DFT results

Task: estimate the HSE result for antiperovskite Sr$_3$PbO [Pm$\bar{3}$m, No. 221].
Answer: calculated minimum direct energy gap 0.15 eV and calculated band gap with SOC 0.00 eV

Q: What does rev-vdW-DF2 give for TiSeS2 [P21/m]?
A: The calculated minimum direct energy gap is 0.28 eV.